DFT results

At the r2SCAN meta-GGA level, Ti₂CoCu (P4/mmm) shows a real part of the dielectric constant at a wavelength of 633 nm of 4.9 and an imaginary relative permittivity (2nk) at 633 nm of 13.